DFT results

## Ge2 Mg4 Pt1 Zn1 (P-6m2, No. 187)
PET-OMat-S (machine-learned potential) results
cell volume (Z = 1): 149.8 Å³

## Nb1 O2 (C2/m, No. 12)
PBEsol results
cell volume (Z = 8): 319.9 Å³